Calculated properties

| formula | symmetry | functional | reflectance (450 nm) [%] | reflectance (550 nm) [%] | reflectance (633 nm) [%] | reflectance (650 nm) [%] |
|---|---|---|---|---|---|---|
| C$_{4}$Ta$_{4}$Y | I4/m, tetragonal | DFT (r2SCAN) | 50 | 50 | 53 | 54 |